[r2SCAN] Tutton salt Tl₂Zn(SeO₄)₂·6H₂O: bulk modulus divided by modulus of rigidity = 3.05, longitudinal elastic wave velocity (vl) = 3.09 km s⁻¹, shear wave velocity = 1.48 km s⁻¹, average elastic wave velocity vm = 1.66 km s⁻¹, Debye temperature = 219 K, minimum lattice thermal conductivity = 0.66 W/m-K